Simulation summary

Crystal; Space group; Method; Result
Ni3 Ru3 V2; No. 47; DFT-r2SCAN; resistivity times mean free path along worst axis 26.0 ×10⁻¹⁶ Ω m²
Fe2 Pd8 Sn1; No. 12; DFT-r2SCAN; "resistivity times mean free path along worst axis 17.5 ×10⁻¹⁶ Ω m²; spin polarisation of current 49 %"
Ta1 V4 W3; No. 47; DFT-r2SCAN; resistivity times mean free path along worst axis 8.23 ×10⁻¹⁶ Ω m²
Zr3Pd2Al7; R-3m; DFT-r2SCAN; resistivity times mean free path along worst axis 29.2 ×10⁻¹⁶ Ω m²
Hf4Zr5; I4/mmm; DFT-r2SCAN; resistivity times mean free path along worst axis 8.78 ×10⁻¹⁶ Ω m²
As1 Ge5 La8; No. 82; DFT-r2SCAN; resistivity times mean free path along worst axis 49.5 ×10⁻¹⁶ Ω m²
Ag1 Al5 Ga6; No. 12; DFT-r2SCAN; resistivity times mean free path along worst axis 12.9 ×10⁻¹⁶ Ω m²
S4 Sc3; No. 139; DFT-r2SCAN; resistivity times mean free path along worst axis 28.0 ×10⁻¹⁶ Ω m²
Sr2Pd3GaAl4; P-4m2; DFT-r2SCAN; resistivity times mean free path along worst axis 27.3 ×10⁻¹⁶ Ω m²
Al3 Cu3 Hf1 Zr2; No. 38; DFT-r2SCAN; resistivity times mean free path along worst axis 40.2 ×10⁻¹⁶ Ω m²
Rh1 Sc1 Sn2; No. 63; DFT-r2SCAN; resistivity times mean free path along worst axis 21.4 ×10⁻¹⁶ Ω m²
As3 P1 Te4 Y8; No. 166; r2SCAN+rVV10; resistivity times mean free path along worst axis 38.5 ×10⁻¹⁶ Ω m²
Zr5Al2Sn; I4/mcm; DFT-r2SCAN; "resistivity times mean free path along worst axis 25.8 ×10⁻¹⁶ Ω m²; spin polarisation of current 5 %"
Ag1 Zn1; No. 63; DFT-r2SCAN; resistivity times mean free path along worst axis 10.4 ×10⁻¹⁶ Ω m²
C4 Ga1 Nb6; No. 63; DFT-r2SCAN; resistivity times mean free path along worst axis 27.6 ×10⁻¹⁶ Ω m²
La6 P3 Se2 Te1; No. 12; r2SCAN+rVV10; resistivity times mean free path along worst axis 29.0 ×10⁻¹⁶ Ω m²
Ge2 Rh1 Zn2; No. 12; DFT-r2SCAN; resistivity times mean free path along worst axis 30.9 ×10⁻¹⁶ Ω m²
Mo4 V1; No. 12; DFT-r2SCAN; resistivity times mean free path along worst axis 8.22 ×10⁻¹⁶ Ω m²
La8CoRh2Cu; P2/m; DFT-r2SCAN; "resistivity times mean free path along worst axis 33.5 ×10⁻¹⁶ Ω m²; spin polarisation of current -3 %"
Mg1 S16 Ti8; No. 164; r2SCAN+rVV10; resistivity times mean free path along worst axis 321 ×10⁻¹⁶ Ω m²
Bi2 Mn3 Se2; No. 12; DFT-r2SCAN; "resistivity times mean free path along worst axis 34.0 ×10⁻¹⁶ Ω m²; spin polarisation of current 90 %"
Co2 Hf2 Sn1; No. 127; DFT-r2SCAN; resistivity times mean free path along worst axis 66.6 ×10⁻¹⁶ Ω m²
Si2 Sr1 Zn2; No. 11; DFT-r2SCAN; resistivity times mean free path along worst axis 137 ×10⁻¹⁶ Ω m²
Bi2 Co1 Sc5; No. 55; DFT-r2SCAN; "resistivity times mean free path along worst axis 117 ×10⁻¹⁶ Ω m²; spin polarisation of current -13 %"